Computed values

At the r2SCAN level, BaF₄ (P2₁/m, #11) shows a B/G of 2.84, a longitudinal wave speed c_L of 4.35 km s⁻¹, a shear wave velocity of 2.13 km s⁻¹, an average elastic wave velocity v_m of 2.39 km s⁻¹, a Debye temperature θ_D of 295 K and a κ_min of 0.82 W/mK.